{"formula": "PbSnO2", "sg": "#99", "xc": "rev-vdW-DF2", "volume of the conventional unit cell [Å³]": 75.89, "number of atoms in the cell": 4, "volume per atom [Å³]": 18.97}
{"formula": "Cu3VO4", "sg": "#121", "xc": "r²SCAN+SOC", "volume of the conventional unit cell [Å³]": 183.6, "number of atoms in the cell": 16}
{"formula": "η6-Cu5Sn4", "xc": "MS2", "volume of the conventional unit cell [Å³]": 943.4, "number of formula units Z": 6, "volume per atom [Å³]": 17.47}
{"formula": "CsLaTe2", "sg": "P63/mmc", "xc": "r²SCAN", "volume of the conventional unit cell [Å³]": 350.7, "number of formula units Z": 2}
{"formula": "IrPt4", "sg": "I4/m", "xc": "MS-B86bl", "volume of the conventional unit cell [Å³]": 147.2, "number of formula units Z": 2, "volume per atom [Å³]": 14.72}
{"formula": "Bi2WO6", "sg": "#12", "xc": "r²SCAN", "volume of the conventional unit cell [Å³]": 497.9, "number of formula units Z": 4}
{"formula": "Ta2NiRh3", "sg": "#5", "xc": "GGA-PBEsol", "volume of the conventional unit cell [Å³]": 172.3, "number of formula units Z": 2}
{"formula": "Li2CdI4", "sg": "P-42m", "xc": "SevenNet-0 (machine-learned potential)", "volume of the conventional unit cell [Å³]": 270.5, "number of atoms in the cell": 7}
{"formula": "BN", "sg": "Fmm2", "xc": "r²SCAN+rVV10", "volume of the conventional unit cell [Å³]": 70.81, "number of formula units Z": 4, "volume per atom [Å³]": 8.851}
{"formula": "Mn5Se4S", "sg": "R-3m", "xc": "r²SCAN+rVV10", "volume of the conventional unit cell (hexagonal axes, 30 atoms) [Å³]": 572.7}
{"formula": "Sn2CAs4", "sg": "#41", "xc": "GGA-PBEsol", "volume of the conventional unit cell [Å³]": 753.4, "number of formula units Z": 4, "volume per atom [Å³]": 26.91}
{"formula": "InAlB2Sb3P", "sg": "Pmm2", "xc": "r²SCAN+SOC", "volume of the conventional unit cell [Å³]": 180.2, "number of formula units Z": 1}